DFT results

| compound | symmetry | functional | result |
|---|---|---|---|
| CdCu3S4 | No. 99 | rev-vdW-DF2 | unit cell volume (Z = 1) 152.9 Å³ |
| NaCaNi4In4 | P-1 | r²SCAN | unit cell volume (Z = 1) 198.9 Å³; volume per atom 19.89 Å³ |
| protactinium metal | No. 225 | r²SCAN | unit cell volume (4 atoms) 100.5 Å³ |
| BaCaCu2P2 | No. 164 | r²SCAN | unit cell volume 124.1 Å³; number of formula units Z 1 |
| sodium indate | No. 166 | revPBE+D3(BJ) | unit cell volume (hexagonal axes, Z = 3) 184.4 Å³ |
| YNi2Ga3 | No. 191 | r²SCAN | unit cell volume 282.8 Å³; number of formula units Z 3 |
| GaAlSb2 | No. 115 | WC | unit cell volume 115.4 Å³; number of formula units Z 1 |
| BaV3Au | No. 129 | r²SCAN | unit cell volume 1517 Å³; number of formula units Z 14; volume per atom 21.67 Å³ |
| Ca5Au6In | No. 71 | r²SCAN | unit cell volume (Z = 2) 547.4 Å³ |
| Ni3Fe4 | No. 139 | MEAM (force field) | unit cell volume 162.0 Å³; number of formula units Z 2 |
| SrGaP | No. 62 | r²SCAN | unit cell volume 291.2 Å³; number of formula units Z 4 |
| InGaAsSb | No. 25 | LDA | unit cell volume 224.2 Å³; number of formula units Z 2 |
| VHfWC3 | No. 164 | r²SCAN | unit cell volume 126.3 Å³; number of formula units Z 2; volume per atom 10.52 Å³ |
| CaPdAu4 | No. 216 | r²SCAN | unit cell volume (Z = 4) 463.4 Å³ |
| perovskite barium zirconium trisulfide | - | GGA-PBE | unit cell volume (Z = 4) 505.0 Å³ |
| SrCuScS3 | No. 63 | HSEsol | unit cell volume (Z = 4) 466.1 Å³ |
| TiSn(BO3)2 | R-3 | r²SCAN | unit cell volume (hexagonal axes) 334.2 Å³; number of atoms in the cell 30; volume per atom 11.14 Å³ |
| Ti6SiN4 | No. 194 | r²SCAN | unit cell volume (22 atoms) 247.9 Å³ |
| Cs2Ba25Ti2O28 | No. 107 | r2SCAN+rVV10 | unit cell volume 2486 Å³; number of atoms in the cell 114; volume per atom 21.81 Å³ |
| PbZnF4 | No. 65 | SevenNet-0 (machine-learned potential) | unit cell volume 196.0 Å³; number of atoms in the cell 12 |
| ordered Ta0.75Nb0.25C | No. 65 | MS2 | unit cell volume (16 atoms) 177.4 Å³; volume per atom 11.08 Å³ |
| Ge3TiO8 | No. 10 | GGA-PBEsol | unit cell volume (12 atoms) 116.7 Å³ |
| RbPbCu2F8 | I-4 | r²SCAN | unit cell volume 344.9 Å³; number of atoms in the cell 24 |
| Fe6Si2B | No. 189 | r²SCAN | unit cell volume 96.21 Å³; number of atoms in the cell 9 |
| Tl6Ti2O6S | P21/m | r2SCAN+rVV10 | unit cell volume (Z = 2) 642.6 Å³ |
| Hf7TiRu2 | No. 1 | GGA-PBEsol | unit cell volume 189.1 Å³; number of formula units Z 1 |
| ordered Sr0.5Ca0.5F2 | No. 65 | GGA-PBEsol | unit cell volume 208.5 Å³; number of atoms in the cell 12 |
| GeSn3Si2N8 | No. 6 | GGA-PBE | unit cell volume 199.6 Å³; number of formula units Z 1 |
| GaAl2P3 | No. 156 | GFN1-xTB (tight binding) | unit cell volume (6 atoms) 130.6 Å³ |
| ZrFeRu4 | F-43m | SevenNet-0 (machine-learned potential) | unit cell volume (24 atoms) 380.5 Å³ |
| La2WO6 | No. 121 | GGA-PBE | unit cell volume (18 atoms) 303.9 Å³; volume per atom 16.89 Å³ |
| NbPdTe2 | No. 14 | r2SCAN+rVV10 | unit cell volume (Z = 4) 392.5 Å³ |